Crystal & Symmetry & Theory & Result \\
\hline
orthorhombic CdVO$_3$Cl & #62 & DFT (r2SCAN) & volume of the conventional unit cell 395.8 Å³; number of formula units Z 4 \\
HoNiC2 & Amm2 & DFT (r2SCAN) & volume of the conventional unit cell (Z = 2) 94.80 Å³ \\
Ba2GdSbO6 & Fm-3m & DFT-PBEsol & volume of the conventional unit cell 604.6 Å³; number of atoms in the cell 40 \\
triclinic C$_{19}$H$_{15}$OP & #2 & r2SCAN+rVV10 & volume of the conventional unit cell (72 atoms) 709.2 Å³; volume per atom 9.850 Å³ \\
tetragonal Ba$_4$P$_2$O & #139 & r2SCAN+rVV10 & volume of the conventional unit cell 438.5 Å³; number of atoms in the cell 14 \\
orthorhombic RbCdBr$_3$ & #62 & r2SCAN+rVV10 & volume of the conventional unit cell 615.0 Å³; number of atoms in the cell 20 \\
tetragonal CaNdTe$_2$ & #123 & r2SCAN+rVV10 & volume of the conventional unit cell 126.7 Å³; number of atoms in the cell 4 \\
orthorhombic SrNiRuGe$_2$ & #22 & SOGGA & volume of the conventional unit cell 355.4 Å³; number of formula units Z 4 \\
YInSiGeO7 & P1 & DFT (r2SCAN) & volume of the conventional unit cell (11 atoms) 142.2 Å³; volume per atom 12.93 Å³ \\
Cd4TeSeS2 & Cm & SevenNet-l3i5 (machine-learned potential) & volume of the conventional unit cell 471.6 Å³; number of atoms in the cell 16 \\
tetragonal FeGa$_2$Te$_4$ & #111 & DFT-PBE & volume of the conventional unit cell 218.6 Å³; number of atoms in the cell 7 \\
trigonal Ca$_3$Mg$_6$Sb$_2$PAs$_3$ & #157 & DFT-PBEsol & volume of the conventional unit cell 364.0 Å³; number of atoms in the cell 15 \\
rhombohedral Ce$_6$SiO$_{12}$ & #148 & DFT-PBEsol & volume of the conventional unit cell (hexagonal axes, 57 atoms) 790.0 Å³; volume per atom 13.86 Å³ \\
Y3IrO6 & R-3 & DFT (r2SCAN) & volume of the conventional unit cell (hexagonal axes) 809.4 Å³; number of formula units Z 6 \\
trigonal MgCd$_5$S$_6$ & #156 & PBE+D3(BJ) & volume of the conventional unit cell (Z = 1) 295.3 Å³; volume per atom 24.61 Å³ \\
ScInAl2O6 & R3 & DFT-PBE & volume of the conventional unit cell (hexagonal axes, Z = 3) 309.0 Å³ \\
monoclinic ZnB12O24H10 & P21/c, monoclinic & DFT-PBEsol & volume of the conventional unit cell 834.7 Å³; number of formula units Z 2 \\
Ti3Rh & Pm-3m & PET-OMat-S (machine-learned potential) & volume of the conventional unit cell 63.90 Å³; number of atoms in the cell 4 \\
tetragonal CaNiAuSi$_2$ & #119 & DFT (r2SCAN) & volume of the conventional unit cell 169.5 Å³; number of atoms in the cell 10; volume per atom 16.95 Å³ \\
Mg2SnSiN4 & I-42m & MACE-MPA-0 (machine-learned potential) & volume of the conventional unit cell (16 atoms) 198.9 Å³ \\
monoclinic Ca$_2$GaGeAs & #11 & DFT (r2SCAN) & volume of the conventional unit cell 259.8 Å³; number of atoms in the cell 10; volume per atom 25.98 Å³ \\
tetragonal CsPbBr$_3$ & #140 & DFT-PBEsol & volume of the conventional unit cell (20 atoms) 784.4 Å³ \\
tetragonal TaPd$_5$Zn$_4$ & #123 & DFT (r2SCAN) & volume of the conventional unit cell 143.5 Å³; number of atoms in the cell 10 \\
orthorhombic K$_3$SbS$_4$ & - & revPBE+D3 & volume of the conventional unit cell (Z = 4) 891.2 Å³; volume per atom 27.85 Å³ \\